{"compound": "K2S2SeTh", "space_group": "C2/m", "system": "at 600 K", "method": "r2SCAN+rVV10", "lattice thermal conductivity along the a axis within a single 100 nm grain [W/m-K]": 0.89, "lattice contribution to the thermal conductivity along b within one grain of size 100 nm [W/m-K]": 0.80, "lattice thermal conductivity along the c axis within a single 100 nm grain [W/m-K]": 0.57}